According to r2SCAN, ScZrRuRh (space group F-43m) has a unscreened plasma energy of free electrons of 3.79 eV, a lowest plasmon of 12.49 eV, a sunlight absorbed by an opaque piece of 43 %, a daylight through a 10 nm film of 30 % and a mean interband ε2 from 800 to 2500 nm of 46. At the r2SCAN level, Ir2CoSi (space group Cmcm) shows a unscreened plasma energy of free electrons of 4.75 eV, a least unscreened plasma energy over polarisations of 3.16 eV, a sunlight absorbed by an opaque piece of 43 %, a daylight through a 10 nm film of 23 %, a width of hyperbolic range of 0.00 eV and a mean interband ε2 from 800 to 2500 nm of 32. At the r2SCAN level, Y2NiPd3Ge4 (space group P-4m2) shows a unscreened plasma energy of free electrons of 5.08 eV, a least unscreened plasma energy over polarisations of 4.53 eV, a lowest plasmon of 15.30 eV, a plasmonic quality −ε1/ε2 at 633 nm of 0.56, a sunlight absorbed by an opaque piece of 39 % and a daylight through a 10 nm film of 39 %. At the r²SCAN+rVV10 level, CuS2 (copper disulfide) (space group Pa-3) shows a unscreened plasma energy of free electrons of 4.42 eV, a lowest plasmon of 1.90 eV, a width of clear window above plasmon of 0.00 eV, a sunlight absorbed by an opaque piece of 53 %, a daylight through a 10 nm film of 85 % and a mean interband ε2 from 800 to 2500 nm of 8.8. According to r2SCAN, Y2Pd4Ga5 (space group Fmmm) has a unscreened plasma energy of free electrons of 3.62 eV, a least unscreened plasma energy over polarisations of 3.36 eV, a lowest plasmon of 13.90 eV, a plasmonic quality −ε1/ε2 at 633 nm of 0.25, a sunlight absorbed by an opaque piece of 41 % and a daylight through a 10 nm film of 28 %. According to r2SCAN, Sc4Cu3Ga (space group R-3m) has a unscreened plasma energy of free electrons of 4.68 eV, a least unscreened plasma energy over polarisations of 4.60 eV, a lowest plasmon of 13.91 eV, a sunlight absorbed by an opaque piece of 47 %, a daylight through a 10 nm film of 40 % and a width of hyperbolic range of 0.00 eV. At the r2SCAN level, MgPd6Pt2 (space group P42/mnm) shows a unscreened plasma energy of free electrons of 4.68 eV, a least unscreened plasma energy over polarisations of 4.55 eV, a plasmonic quality −ε1/ε2 at 633 nm of 0.78, a sunlight absorbed by an opaque piece of 27 %, a daylight through a 10 nm film of 23 % and a width of hyperbolic range of 0.00 eV. At the r2SCAN level, FeRhPt2 (space group Cmmm) shows a unscreened plasma energy of free electrons of 6.60 eV, a least unscreened plasma energy over polarisations of 6.13 eV, a plasmonic quality −ε1/ε2 at 633 nm of 0.54, a sunlight absorbed by an opaque piece of 28 %, a daylight through a 10 nm film of 15 % and a width of hyperbolic range of 0.00 eV.